Simulation summary

cubic BaZrO3 [Pm-3m] by r2SCAN meta-GGA => ρ 6.18 g/cm^3, energy above the lowest-energy combination of other phases -52 meV atom⁻¹, cohesive energy Ec 6.85 eV atom⁻¹; vs observed: density 6.24 g/cm³ (cubic perovskite)
HfTeS [P2/m] by r²SCAN+rVV10 => ρ 6.95 g/cm^3, energy above the lowest-energy combination of other phases 10 meV atom⁻¹, cohesive energy Ec 5.48 eV atom⁻¹, density of states at the Fermi energy 0.05 per eV per atom
Zn11SnTe8Se4 [P1] by r²SCAN+rVV10 => ρ 5.61 g/cm^3, energy above the lowest-energy combination of other phases 70 meV atom⁻¹, cohesive energy Ec 2.74 eV atom⁻¹
SrCu4As3 [P4/mmm] by r2SCAN meta-GGA => ρ 6.80 g/cm^3, energy above the lowest-energy combination of other phases 14 meV atom⁻¹, cohesive energy Ec 3.62 eV atom⁻¹, density of states at the Fermi energy 0.31 per eV per atom
amorphous In69Sn21Zn10 oxide by r²SCAN+rVV10 (remark: a learned potential made the glass) => mass density 6.73 g/cm^3
amorphous Al19.8Si9.5Y8.8O61.9 by a learned potential => mass density 3.309 g/cm^3, number density 77.482 atoms/nm³, mean cation coordination number 4.751
Ti6Cr6Ge3SiSb2 [P-6] by r2SCAN meta-GGA => ρ 6.32 g/cm^3, energy above the lowest-energy combination of other phases 53 meV atom⁻¹, cohesive energy Ec 4.32 eV atom⁻¹, density of states at the Fermi energy 0.34 per eV per atom
Bi4Ta6Nb13O13 [P4mm] by r2SCAN meta-GGA => ρ 9.98 g/cm^3, cohesive energy Ec 6.45 eV atom⁻¹, density of states at the Fermi energy 0.38 per eV per atom
CaAuIn [Pnma] by r2SCAN meta-GGA => ρ 8.15 g/cm^3, energy above the lowest-energy combination of other phases -44 meV atom⁻¹, cohesive energy Ec 3.40 eV atom⁻¹, density of states at the Fermi energy 0.38 per eV per atom
amorphous iron-boron-phosphorus (65 at.% Fe, 29 at.% B and 6 at.% P) by r2SCAN meta-GGA (remark: a learned potential made the glass) => mass density 6.97 g/cm^3
PrB2O4Cl [P-1] by r²SCAN+rVV10 => ρ 4.16 g/cm^3, energy above the lowest-energy combination of other phases 7 meV atom⁻¹
Sn4SbSe7 [P-3m1] by r²SCAN+rVV10 => ρ 6.02 g/cm^3, energy above the lowest-energy combination of other phases 40 meV atom⁻¹, cohesive energy Ec 3.35 eV atom⁻¹, density of states at the Fermi energy 0.49 per eV per atom
YB [Cmcm] by r²SCAN+rVV10 => ρ 4.53 g/cm^3, energy above the lowest-energy combination of other phases 28 meV atom⁻¹, cohesive energy Ec 5.78 eV atom⁻¹, density of states at the Fermi energy 0.61 per eV per atom
Re3CoOs [Amm2] by r2SCAN meta-GGA => ρ 19.54 g/cm^3, energy above the lowest-energy combination of other phases 52 meV atom⁻¹, cohesive energy Ec 7.10 eV atom⁻¹, density of states at the Fermi energy 0.63 per eV per atom
spinel magnesium gallate [Fd-3m] by r2SCAN meta-GGA => ρ 5.22 g/cm^3, energy above the lowest-energy combination of other phases 20 meV atom⁻¹, cohesive energy Ec 5.05 eV atom⁻¹; vs observed: density 5.317 g/cm³ (spinel, single crystal, X-ray density)
ZnPt3O7 [Pmn2_1] by r²SCAN+U => ρ 10.62 g/cm^3, energy above the lowest-energy combination of other phases 14 meV atom⁻¹
amorphous germanium-antimony-tellurium (48 at.% Ge, 14 at.% Sb and 38 at.% Te) by r²SCAN+rVV10 (remark: a learned potential made the glass) => mass density 5.56 g/cm^3
amorphous Ta26.3La3.2O70.5 by r²SCAN+rVV10 (remark: a learned potential made the glass) => mass density 7.32 g/cm^3
amorphous As39Ge18Te28Se15 by r²SCAN+rVV10 (remark: a learned potential made the glass) => mass density 4.98 g/cm^3
Hf9Si8N16 [P31m], no spin by r2SCAN meta-GGA => ρ 8.29 g/cm^3, cohesive energy Ec 6.58 eV atom⁻¹, density of states at the Fermi energy 0.112 per eV per atom
SrSn5As4 [P2/m] by r2SCAN meta-GGA => ρ 6.04 g/cm^3, energy above the lowest-energy combination of other phases 26 meV atom⁻¹, cohesive energy Ec 3.28 eV atom⁻¹, density of states at the Fermi energy 0.11 per eV per atom
Y2Ti2Ge2N [I4/mmm] by r2SCAN meta-GGA => ρ 5.62 g/cm^3, bulk modulus B 105 GPa
Ca2MgSb2 [Pnma] by r²SCAN+rVV10 => ρ 3.93 g/cm^3, energy above the lowest-energy combination of other phases -13 meV atom⁻¹, cohesive energy Ec 3.43 eV atom⁻¹
Ac2Zn2O5 [Pnma] by r²SCAN+U => ρ 8.40 g/cm^3, energy above the lowest-energy combination of other phases 20 meV atom⁻¹